DFT results

Sr2CaPd2 [Immm, orthorhombic] / r2SCAN meta-GGA / volume 29.4 Å3/atom
C10H10N8 [P21/c, monoclinic] / r2SCAN+rVV10 / volume 9.2 Å3/atom
Sc8Co2In [Imm2, orthorhombic] / r2SCAN meta-GGA / volume 20.9 Å3/atom
Cs2NaCoCl6 [Immm, orthorhombic] / r2SCAN+U+rVV10 / volume 26.7 Å3/atom
SnVO(PO4) [P-1, triclinic] / r2SCAN+U / volume 12.7 Å3/atom
HfRuC [P-62m, hexagonal] / r2SCAN meta-GGA / volume 12.4 Å3/atom
MnPtAl [P63/mmc] / r2SCAN meta-GGA / volume 14.9 Å3/atom
CsRb2VSe3S [Pnma] / r2SCAN+rVV10 / volume 33.2 Å3/atom
CuSc2Se4 [Fd-3m, cubic] / r2SCAN meta-GGA / volume 23.0 Å3/atom
MgBeSe2 [I-42d, tetragonal] / r2SCAN meta-GGA / volume 21.3 Å3/atom
La2(CN2)NI [Cmmm, orthorhombic] / r2SCAN meta-GGA / volume 19.8 Å3/atom
Nb4RuRhAl6 [P-3m1, trigonal] / HSE06 hybrid DFT / volume 15.3 Å3/atom
K2TlUS4 [P2/m, monoclinic] / r2SCAN+rVV10 / volume 28.0 Å3/atom
InGa2Al [Pmmm] / r2SCAN meta-GGA / volume 19.7 Å3/atom
Sr2Ag2ZrS5 [C2/m, monoclinic] / r2SCAN meta-GGA / volume 22.5 Å3/atom
TlTaF6 [R-3, rhombohedral] / DFT-LDA / volume 24.1 Å3/atom